r²SCAN predicts that monoclinic CsVS<sub>2</sub> (#15) has a conventional cell volume (16 atoms) of 509.6 Å³ and a volume per atom of 31.85 Å³.
LAK predicts that trigonal Al<sub>3</sub>AsSb<sub>2</sub> (#156) has a cell volume V of 169.8 Å³ and a number of atoms in the cell of 6.